Simulation summary

r2SCAN gives Zr5In2C3 [R-3m] a unit-cell volume (hexagonal axes, Z = 3) of 520.2 Å³. r2SCAN predicts that Cs2Zn3O4 [Ibam] has a unit cell volume (Z = 4) of 616.3 Å³. HSE06+D3(BJ) predicts that ordered GeS$_{0.25}$Se$_{1.5}$Te$_{0.25}$ [#156] has a cell volume (12 atoms) of 259.0 Å³. SOGGA11 gives RuPd$_{5}$GeSi$_{2}$ [#38] a unit cell volume (18 atoms) of 271.5 Å³. r2SCAN gives Fe2PdSn [P3m1] a unit-cell volume (Z = 11) of 699.2 Å³. r2SCAN predicts that Ni$_{3}$Sn$_{3}$Si [#8] has a unit-cell volume of 229.6 Å³ and a number of formula units Z of 2. SOGGA predicts that Zr$_{6}$FeAl$_{2}$ [#189] has a cell volume (Z = 1) of 174.6 Å³. r2SCAN gives HgGa$_{7}$ [#225] a volume of the unit cell of 599.4 Å³ and a number of formula units Z of 4. r2SCAN gives TaCoSi [#62] a unit cell volume of 156.4 Å³ and a number of atoms in the cell of 12. r2SCAN gives LiSe$_{2}$ [#14] a unit cell volume of 288.8 Å³ and a number of formula units Z of 4. r2SCAN predicts that ZnHg$_{2}$Te$_{3}$ [#119] has a unit cell volume of 396.5 Å³ and a number of atoms in the cell of 12. r2SCAN gives NaTiHg [#59] a cell volume of 1748 Å³ and a number of formula units Z of 26. PBEsol predicts that Mg$_{2}$SnCdSe$_{4}$ [#12] has a volume of the conventional unit cell (16 atoms) of 358.8 Å³ and a volume per atom of 22.43 Å³. PET-MAD-S 1.6+D3(BJ) (machine-learned potential) predicts that Ba$_{2}$SrAu$_{2}$Zn$_{2}$As$_{4}$ [#12] has a cell volume V of 1101 Å³ and a number of atoms in the cell of 44. r2SCAN predicts that CaYRh$_{2}$ [#123] has a cell volume V of 79.37 Å³, a number of formula units Z of 1 and a volume per atom of 19.84 Å³. r²SCAN+D3 predicts that Be(OH)$_{2}$ (beryllium hydroxide) [#19] has a volume of the conventional unit cell (Z = 4) of 145.0 Å³ and a volume per atom of 7.250 Å³. MACE-MPA-0 (machine-learned potential) predicts that HfTiGe$_{2}$ [#59] (remark: doubtful) has a unit cell volume of 140.1 Å³ and a number of formula units Z of 2. r2SCAN predicts that Li2Fe3Ni9SiP6 [P-6] has a cell volume (21 atoms) of 245.5 Å³ and a volume per atom of 11.69 Å³. r2SCAN gives NiIn$_{2}$ [#123] a unit cell volume of 58.45 Å³ and a number of atoms in the cell of 3. r2SCAN predicts that Pd$_{3}$Se$_{8}$ [#1] has a unit-cell volume (44 atoms) of 1149 Å³. HSE06 gives SrZnBiH [P3m1] a unit cell volume (Z = 1) of 90.73 Å³. vdW-DF-cx gives Ni2In-type MnCoGe a volume of the unit cell of 70.54 Å³ and a number of atoms in the cell of 6. MACE-MPA-0 (machine-learned potential) predicts that HfNiZn$_{5}$ [#123] has a unit cell volume (7 atoms) of 112.2 Å³ and a volume per atom of 16.02 Å³. r²SCAN+U+rVV10 predicts that SrV$_{2}$F$_{12}$ [#15] has a cell volume V (120 atoms) of 1559 Å³.